We ran r2SCAN on SbTiZn (P4/nmm) and found that its conventional cell volume is 114.5 Å³ and its number of atoms in the cell is 6.
When OP2Zr6 (C2/m) is calculated with r2SCAN, the conventional cell volume is 319.9 Å³ and the number of atoms in the cell is 18.
We ran r2SCAN+U on AlFeO5Sr2 (P1) and found that its conventional cell volume is 236.5 Å³ and its number of formula units Z is 2.
When Br3Cl3Rb2Zr (Fmm2) is calculated with PBEsol, the conventional cell volume is 1120 Å³ and the number of formula units Z is 4.
When zinc-blende InSb (F-43m) is calculated with rev-vdW-DF2, the conventional cell volume (8 atoms) is 292.8 Å³.
When F4InSc (Cmcm) is calculated with r2SCAN, the conventional cell volume is 396.7 Å³ and the number of atoms in the cell is 24.
When NbO8Se2Y (Cmce) is calculated with r2SCAN, the conventional cell volume (Z = 8) is 1303 Å³.
We ran r2SCAN on Sr2Pt7In12 (P-6) and found that its conventional cell volume is 455.5 Å³ and its number of atoms in the cell is 21.